Computed values

MoVC2 (space group R3m) by r2SCAN → volume of the conventional unit cell (hexagonal axes) 144.2 Å³, number of atoms in the cell 12
rhombohedral copper tantalum niobium oxide (Cu$_{2}$TaNbO$_{6}$) (space group R$\bar{3}$) by MACE-MPA-0 (machine-learned potential) → volume of the conventional unit cell (hexagonal axes) 344.2 Å³, number of formula units Z 3, volume per atom 11.47 Å³
In3Ga2PSb4 (space group Imm2) by PBEsol → volume of the conventional unit cell 603.5 Å³, number of atoms in the cell 20
tetragonal Cs$_{2}$KMoBrF$_{5}$ (space group I4mm) by r2SCAN → volume of the conventional unit cell 474.0 Å³, number of atoms in the cell 20